DFT results

| crystal | space group | system | functional | maximum S²σ/τ at 300 K [×10¹⁰ W/(m K² s)] | maximum S²σ/τ at 600 K [×10¹⁰ W/(m K² s)] | maximum S²σ/τ at 900 K [×10¹⁰ W/(m K² s)] |
|---|---|---|---|---|---|---|
| ordered Zr0.75Ti0.25S2 | No. 166 | hole transport | HSE06+SOC | 17 | 42 | 70 |